- AgTa3S6 (P63/mcm): DFT (r2SCAN) unscreened plasma energy of free electrons 2.71 eV, least unscreened plasma energy over polarisations 0.84 eV, lowest plasmon 1.07 eV, width of clear window above plasmon 0.88 eV, sunlight absorbed by an opaque piece 70 %, daylight through a 10 nm film 65 %
- ZrVRu2 (P4/mmm): DFT-PBEsol formation energy -0.34 eV/atom
- Ag2SiSe3 (Cc): r²SCAN+rVV10 energy above hull 10 meV/atom, cohesive energy 3.53 eV/atom, density 5.77 g/cm³
- CoPt3Bi8 (10-2) surface (P2/m), without spin polarization: r²SCAN+rVV10 work function 4.25 eV
- Cu6AuZn5 (Immm): DFT (r2SCAN) (remark: metallic, and in good metals electrons carry most of the heat) bulk over shear modulus 4.07, longitudinal sound speed 4.35 km/s, transverse sound speed 1.87 km/s, mean sound speed 2.12 km/s, Debye temperature 269 K, minimum lattice thermal conductivity 0.82 W/(m K)
- FrTaN2 (Fd-3m): r²SCAN shifted to the HSE06 gap refractive index at long wavelengths 2.36, electronic permittivity 5.56, refractive index at 589 nm 2.53, Abbe number 9.3, onset of direct absorption at 1 per μm 3.13 eV, computed onset above band gap 0.02 eV
- Li2RuO3 (C2/m): DFT (r2SCAN) elastic constant (C11) 254 GPa, elastic constant (C12) 72.1 GPa, elastic constant (C13) 65.3 GPa, elastic constant (C22) 332 GPa, elastic constant (C23) 54.6 GPa, elastic constant (C33) 227 GPa
- CoPd5Si2 (111) surface (Pmn21): DFT (r2SCAN) surface energy 1.57 J/m2
- CoNi7Cu4 (P-3m1): r²SCAN with spin–orbit coupling orbital moments (spins along c, Co) 0.075 μB, orbital moments (spins along a, Co) 0.071 μB
- Li2MnPoO6 (Pnn2): DFT (r2SCAN) net magnetic moment 0.00 μB/atom
- In3Ga5P8 (P3m1): OFR2 hole mass (harmonic mean over directions) 0.285 m_e
- SrY2TiN4 (Cmcm): hybrid DFT (HSE06) computed least direct gap 2.72 eV, computed band gap with spin-orbit coupling 2.31 eV